Computed values

hcp Sn (space group P63/mmc), (0001) surface, 16.0 Å film by LDA+SOC => work function 4.46 eV; vs lab value: Sn (I41/amd): work function 4.38 eV (clean surface in vacuum)
Ca-Al compound CaAl₃ (space group R-3m), (01-15) surface by r²SCAN => work function 3.42 eV
calcium rhodium hydride (Ca₄Rh₃H₁₂) (space group Im-3m), (110) surface, terminated by 2 H, with Ca₂RhH₂ beneath by r²SCAN => work function 3.25 eV
titanium tantalum indium carbide (Ti₃TaIn₂C₂) (space group P3m1), (11-20) surface, d_slab = 6.2 Å by r2SCAN+SOC => work function 3.60 eV
titanium nitride (Ti₆N₅) (space group C2/m), (110) surface, d_slab = 8.5 Å by HSE06 => work function 3.16 eV
Y₃Mg₂Ir₂PtZn(011) surface (space group Amm2), Mg-terminated, with Ir beneath by r²SCAN => work function 3.72 eV
Co-Pd-Ni compound Co₄PdNi₃ (space group C2/m), (010) surface, d_slab = 5.0 Å by PBEsol => work function 4.55 eV
zirconium nickel germanide (ZrNiGe) (space group Pnma), (201) surface, spin-restricted by r2SCAN+rVV10 => work function 3.87 eV
barium indium phosphide (BaInP) (space group Pnma), (100) surface, d_slab = 15.2 Å by HSE06 => work function 3.50 eV
tetragonal Ruddlesden–Popper La₄Ni₃O₁₀(101) surface, NiO-terminated, with O, NiO, O and La beneath by r²SCAN => work function 4.39 eV
iron rhodium germanide (FeRh₄Ge₂) (space group R-3m), (0001) surface, Rh-terminated, with Ge beneath by r²SCAN => work function 4.31 eV
yttrium titanium germanide (YTiGe) (space group P4/nmm), (001) surface, Y-terminated, with Ge beneath by r²SCAN => work function 2.78 eV
fluorite EuF₂(100) surface, terminated by half a plane of Eu, with 2 F beneath by r²SCAN => work function 2.57 eV
Ba2Cu3O5 (space group Immm), (001) surface, ending in Ba over O by r²SCAN => work function 1.77 eV
BaCuBi (space group P63/mmc), (0001) surface, ending in half a plane of Ba over CuBi by r2SCAN+rVV10 => work function 1.54 eV
Co-Ga compound CoGa₂ (space group Cmcm), (001) surface, d_slab = 12.1 Å by HISS => work function 4.13 eV
SrZn2AlGe (space group Imm2), (011) surface, ending in half a plane of Sr over Al by r²SCAN => work function 2.50 eV
Ca4PdIn (space group C2/c), (110) surface, 14.5 Å film by r2SCAN+rVV10 => work function 3.33 eV
Mg-Sc-Hf compound MgSc₂Hf (space group P4/mmm), (110) surface, d_slab = 11.3 Å by rev-vdW-DF2 => work function 3.64 eV
holmium rhodium silicide (HoRh₃Si₇) (space group R-3c), (11-26) surface by r2SCAN+rVV10 => work function 4.63 eV
La-Au-Al compound LaAuAl (space group Imm2), (100) surface, d_slab = 9.2 Å by HSE06 => work function 3.43 eV
Co-Cu-In-Bi compound CoCuInBi (space group Pmc2₁), (010) surface, d_slab = 16.4 Å by HSE06 => work function 4.32 eV
manganese vanadium telluride (MnVTe₃) (space group P-31c), (11-22) surface by r²SCAN => work function 5.10 eV
Mg-Zr-Zn-Ga compound MgZrZnGa (space group Pmmm), (001) surface, MgZn-terminated, with ZrGa beneath by r²SCAN => work function 3.55 eV
CaGeN (space group P4/nmm), (210) surface by r²SCAN => work function 2.97 eV
CaV4O10 (space group Pmm2), (001) surface, ending in 2 O over Ca by r²SCAN => work function 4.46 eV
strontium gallium germanide (SrGaGe) (space group P6₃/mmc), (11-28) surface by r²SCAN => work function 3.47 eV
Sc-Hf-Sn compound ScHf₂Sn (space group Cmcm), (010) surface by r²SCAN => work function 3.42 eV
Ta-Nb-Mo compound TaNb₂Mo₃ (space group P4/mmm), (001) surface, Mo-terminated, with Ta beneath by r²SCAN => work function 3.80 eV
μ-Nb₇Ni₆(01-12) surface by r²SCAN => work function 4.34 eV
Ti3Zn3N (space group Fd-3m), (110) surface, ending in Ti2Zn3N over Zn by r²SCAN => work function 3.91 eV
Sc-Ag-Zn compound ScAgZn₂ (space group F-43m), (110) surface, d_slab = 6.8 Å by r²SCAN => work function 4.03 eV